| formula | symmetry | system | method | photodiode bandwidth [GHz] | quantum efficiency at 940 nm [%] | bandwidth-efficiency product [GHz] | saturation current density [A/cm²] |
|---|---|---|---|---|---|---|---|
| InAl4BiSb4 | R3m | wavelength: 940, thickness: 800, diameter: 10, bias: 2.8, gap: HSE06, bands: hse06 | a photodiode's simulation (drift-diffusion, with HSE06's gap and carriers and r2SCAN's spectrum) | 60.65 | 50 | 30.39 | 22848.8 |